formula	symmetry	case	theory	remark	result	measured
Tl₂NiIrO₆	C2/m	-	r2SCAN+U	-	largest sphere-integrated spin magnetisation 1.69 Bohr magnetons	-
SrAg₄Bi₂	R3̄m	-	r²SCAN	elastically unstable	density 9.00 g cm⁻³	-
monticellite (calcium magnesium orthosilicate)	Pnma	-	PET-OMAD, Reuss's bound at 300 K, on a structure that the potential relaxed and DFT didn't	-	bulk elastic modulus 98 GPa	bulk modulus 113 GPa (monticellite, 300 K)
3C-SiC	F-43m	N on C's site	HSE	-	magnetic moment (q = +1) 0 Bohr magnetons	-